Computed values

According to DFT-r2SCAN, PdRhF6 (R-3) has a M_tot of 0.00 μB per formula unit.